Calculated properties

rhombohedral Li4SbSe8Y3 (R-3m) | r²SCAN | mean Bader basin volume (Li): 4.1 Å³ | mean Bader basin volume (Y): 15.0 Å³ | mean Bader basin volume (Sb): 21.2 Å³ | mean Bader basin volume (Se): 36.2 Å³
tetragonal Ag15InMg4 (P4/mmm) | r²SCAN | interband ε2 (0.5 eV): 47 | interband ε2 (0.75 eV): 13 | interband ε2 (1 eV): 5.6 | interband ε2 (1.25 eV): 3.0 | interband ε2 (1.5 eV): 1.8 | interband ε2 (2 eV): 2.2
orthorhombic B2CoMn (Amm2) | r²SCAN | shear modulus: 164 GPa | Young's modulus: 400 GPa | Poisson ratio: 0.22 | density: 6.82 g/cm³ | hydrostatic bulk modulus: 233 GPa | universal anisotropy index: 0.07
tetragonal HoRh2Si2 (I4/mmm), (001) slab, top layer half a layer of Ho, then Si | r²SCAN | outer atoms move out from slab middle (Ho): -0.40 Å